LiInVCl6 (space group P-31c) by r2SCAN+U -> distance to the next valence band of its spin 0.00 eV